Task: estimate the HSEsol result for NiPt2 (001) (I4/mmm, #139) (5.5 Å slab).
Answer: calculated VBM–CBM gap 0.0 eV

Q: What does r2SCAN+rVV10 with HSE06 band edges give for a Ti2AlC(0001) contact to YFeO3(110) (remark: this method failed a lab check: a barrier's change between two metals on one substrate)?
A: The Schottky barrier to the conduction band is 0.95 eV and the Schottky barrier to the valence band is 2.68 eV.

Q: What does r2SCAN+rVV10 give for Fd-3m Bi2Ir2O7(111) on P63/mmc Ru(0001)?
A: The work of separation (WoS) is 3.14 J/m2, the shortest interfacial contact distance is 2.05 Å and the interfacial contact potential is -1.22 eV.

Task: estimate the r2SCAN result for Ti3ScN4 (010) (Cmmm, #65) (ScTiN2 termination above Ti2N2).
Answer: E_vac − EF 2.2 eV

Q: What does r2SCAN+rVV10 give for SnSrTe2 (P4/mmm, #123) (remark: has imaginary modes)?
A: The wavenumber of the most imaginary phonon mode is -66 1/cm, the highest lattice vibrational frequency is 158 1/cm and the frequency of the highest longitudinal optical (LO) mode at the Γ point is 158 1/cm.

Q: What does r2SCAN give for Ti2HfB6 (P6/mmm, #191)?
A: The Hf-site Vzz is 7.79 ×10²¹ V/m², the asymmetry parameter of the electric field gradient at Hf is 0.00, the magnitude of CQ(Hf) is 635 MHz, the frequency of the uppermost Hf NQR line is 136 MHz, the Ti-site Vzz is 2.44 ×10²¹ V/m² and the asymmetry parameter of the electric field gradient at Ti is 0.00.

Q: What does PBEsol give for FeNi2S4 (C2/m) (on the lattice of FeNi2Se4) (remark: doubtful: it relaxed to a cell whose proportions differ from the given one's by over 8%)?
A: The wavenumber of the lowest-lying optical phonon at the Brillouin zone centre (negative if imaginary) is 63.95 1/cm.

Task: estimate the r2SCAN+U result for TbCuSO7H3 (Pnma, #62).
Answer: average Bader volume of Tb 13.5 Å³, average Bader volume of Cu 9.5 Å³, average Bader volume of H 2.5 Å³, average Bader volume of S 3.5 Å³ and average Bader volume of O 14.5 Å³